Computed values

formula  space group  functional  mean on site force constant (Ga) [N/m]  mean on site force constant (V) [N/m]  mean on site force constant (O) [N/m]
Ga2O8V3  C2/c, no. 15  r2SCAN+U  329  322  239